* rhombohedral SrZrPd₂P₂ (R3m, rhombohedral): GGA-PBEsol conventional cell volume (hexagonal axes) 366.7 Å³, number of atoms in the cell 18
* rhombohedral LiTaMo₂O₆ (R3, rhombohedral): r²SCAN+U conventional cell volume (hexagonal axes) 356.1 Å³, number of formula units Z 3
* delafossite LaCuO₂ (R-3m, rhombohedral): r²SCAN conventional cell volume (hexagonal axes) 217.1 Å³, number of atoms in the cell 12
* hexagonal Ni₂In: WC conventional cell volume (Z = 2) 80.75 Å³, volume per atom 13.46 Å³
* Ge8SnSi (Cm): GGA-PBE conventional cell volume 496.3 Å³, number of formula units Z 2
* orthorhombic MgBeO₂ (Pmc2₁, orthorhombic): PET-OMAD-S (machine-learned potential) conventional cell volume 73.45 Å³, number of atoms in the cell 8
* Tl4HgCl6 (P4/mnc): r²SCAN+rVV10 conventional cell volume (22 atoms) 611.4 Å³, volume per atom 27.79 Å³
* Zr3Au (P4/mmm): r²SCAN conventional cell volume 86.19 Å³, number of atoms in the cell 4
* monoclinic Ga₂Te₂S₃ (C2/m, monoclinic): r²SCAN+D3(BJ) conventional cell volume (Z = 2) 359.6 Å³
* tetragonal Cr₃NAs (I4/mcm, tetragonal): HSE12 (remark: doubtful) conventional cell volume 240.4 Å³, number of formula units Z 4, volume per atom 12.02 Å³
* M'-yttrium orthotantalate: GGA-PBEsol conventional cell volume 145.3 Å³, number of atoms in the cell 12
* monoclinic Zr₄Sc₂C₃ (C2/m, monoclinic): GGA-PBEsol conventional cell volume (Z = 2) 303.4 Å³
* RuAl2 (P4/mmm): HSE conventional cell volume (3 atoms) 49.47 Å³
* Cd4Zn2STe5 (P3m1): r²SCAN+D3(BJ)-ATM conventional cell volume (Z = 1) 371.3 Å³
* tetragonal CaMg₃Sc₂Ag₆ (I4mm, tetragonal): r²SCAN+D3(BJ)-ATM conventional cell volume 470.0 Å³, number of atoms in the cell 24
* tetragonal LaIrGe₃ (I4mm, tetragonal): r²SCAN conventional cell volume 200.0 Å³, number of formula units Z 2, volume per atom 20.00 Å³